Ti$_3$TaCu$_2$ in P4/mmm, no. 123; r²SCAN (remark: doubtful: this method may have relaxed the cell to another structure than the given one); unit cell volume (Z = 1) 92.60 Å³
TiTa4Mn5 in P4/mmm; PET-OMat-S (machine-learned potential); unit cell volume 141.4 Å³; number of formula units Z 1; volume per atom 14.14 Å³
In$_5$AlP$_6$ in Pmm2, no. 25; PET-OMat-S (machine-learned potential); volume of the conventional unit cell 304.5 Å³; number of formula units Z 1
HfGeTi$_2$O$_8$ in Pmm2, no. 25; rVV10; cell volume V 136.7 Å³; number of atoms in the cell 12; volume per atom 11.39 Å³
Y2Mo2O7 in Fd-3m; PBEsol; unit cell volume 1061 Å³; number of atoms in the cell 88
Ga$_5$As$_4$Sb in Imm2, no. 44; r²SCAN+D3(BJ)-ATM; volume of the unit cell 472.2 Å³; number of formula units Z 2
BaAu6O4 in Fm-3m; r²SCAN; unit cell volume (88 atoms) 2769 Å³
Rb$_2$Na$_2$Mg$_3$CdBi$_4$ in Fmm2, no. 42; PET-MAD-S 1.6 (machine-learned potential); volume of the unit cell 1617 Å³; number of formula units Z 4
Ba$_3$Bi$_2$MnO$_9$ in P$\bar{3}$m1, no. 164; r²SCAN+U; unit cell volume 222.8 Å³; number of atoms in the cell 15
Cs2PoI6 in Fm-3m; r²SCAN; unit-cell volume (Z = 4) 1727 Å³
Mn$_3$Sn$_2$ in Pnma, no. 62; r²SCAN; cell volume V (Z = 4) 369.2 Å³
cubic double perovskite barium zinc tungstate; PET-MAD-S 1.6 (machine-learned potential); unit cell volume (Z = 4) 536.3 Å³